## Na3BiS4 [I-42m]
PBEsol+D3 results
remark: doubtful: it includes the strain energy of another functional's geometry
formation energy: -0.67 eV/atom

## hafnium orthosilicate [F-43m]
HSE06 results
formation energy: -3.16 eV/atom
experiment: HfSiO4 (hafnon (zircon structure), I41/amd): formation enthalpy = -2050.6 kJ/mol (298 K, drop solution calorimetry)